Computed values

PBEsol gives scandium niobate (C2/m, no. 12) (+2.4% biaxial (001) strain at constant perpendicular cell length) an elastic strain energy of 18.46 meV per atom and an average in-plane stress (tensile positive) of 8.468 GPa.
r²SCAN predicts that MnCu$_8$ (I4/mmm, no. 139) has a mean Bader charge on manganese atoms of 0.70 e and a mean Bader charge on copper atoms of -0.09 e.